We ran r²SCAN+rVV10 on BaBi4Te4 in P-3m1, no. 164 and found that its density is 7.46 g cm⁻³, its formation energy with respect to competing phases is 57 meV/atom, its cohesive energy Ec is 3.04 eV atom⁻¹ and its total density of states (TDOS) at EF is 0.03 per eV per atom.
We ran DFT (PBEsol) on VAl3C3 in R3m and found that its density is 3.49 g cm⁻³, its formation energy with respect to competing phases is 273 meV/atom and its total density of states (TDOS) at EF is 0.52 per eV per atom.
When Ba2MgAg3Bi4 in P-4m2, no. 115 is calculated with r²SCAN+rVV10, the density is 8.25 g cm⁻³.
When Co3Pd5 in P4/mmm is calculated with DFT (PBEsol), the density is 11.18 g cm⁻³, the mean NN distance is 2.579 angstrom, the cell length a is 2.669 angstrom, the lattice parameter c is 14.78 angstrom and the average of the 12 shortest interatomic distances from the Pd site is 2.673 angstrom.
We ran r²SCAN+rVV10 on Ag2BiGeO5 in P21/c, no. 14 and found that its density is 7.03 g cm⁻³, its formation energy with respect to competing phases is 126 meV/atom and its cohesive energy Ec is 3.99 eV atom⁻¹.
When HfW3Se5Te3 in P3m1, no. 156 is calculated with rVV10, the density is 8.607 g cm⁻³, the mean NN distance is 2.664 angstrom, the cell length a is 3.571 angstrom, the lattice parameter c is 26.33 angstrom and the average of the 6 shortest interatomic distances from the Hf site is 2.763 angstrom.
We ran r²SCAN+rVV10 on Co2FeRuS5 in I-4, no. 82 and found that its density is 5.14 g cm⁻³ and its total density of states (TDOS) at EF is 0.31 per eV per atom.
We ran DFT (r2SCAN) on Nb4VW3 in Pmmm, no. 47 and found that its density is 12.1 g cm⁻³.
We ran DFT (r2SCAN) on NiPt in C2/m, no. 12 and found that its density is 16 g cm⁻³.
We ran DFT (r2SCAN) on Sr3RhO6 in C2/m, no. 12 and found that its density is 5.23 g cm⁻³.
When Hf17Pd6Cu2 in I4/mmm, no. 139 is calculated with DFT (PBEsol), the density is 13.46 g cm⁻³, the formation energy with respect to competing phases is 7 meV/atom and the total density of states (TDOS) at EF is 0.63 per eV per atom.
We ran DFT (r2SCAN) on Pt6In8Si in R-3 and found that its density is 12.01 g cm⁻³, its mean NN distance is 2.651 angstrom, its cell length a is 7.737 angstrom, its lattice parameter c is 16.94 angstrom and its mean distance between the In site and its first-shell neighbors is 2.986 angstrom.